First-principles data

Calculations on F on Se's site in BaLaAuSeS2 (space group Cmcm) with r²SCAN+rVV10 with HSE06 band edges yield a 0–0 transition energy for electron capture starting from charge state 0 of 1.33 eV, a Franck–Condon relaxation energy on electron trapping by the 0 charge state of 0.90 eV, an average phonon energy ⟨ħω⟩ for electron trapping at a defect of charge 0 of 16 meV and a configuration-coordinate crossing-point barrier for electron capture by the 0 charge state of 0.05 eV.
Calculations on H at an interstitial site in Sc₂Mo₃O₁₂ (space group Pbcn) with r²SCAN with HSE06 band edges yield a no-phonon line energy for hole trapping by the defect in charge state 0 of 4.16 eV, a lattice relaxation energy for hole capture by the 0 charge state of 1.19 eV, an average vibrational quantum for hole capture by a center of charge 0 of 91 meV, a S (Huang–Rhys, lower bound) for h⁺ capture at q = 0 of 13.1, a classical activation barrier to radiationless hole capture at a centre of charge 0 of 1.84 eV and a luminescence peak if a centre of charge 0 captures a hole radiatively of 2.96 eV.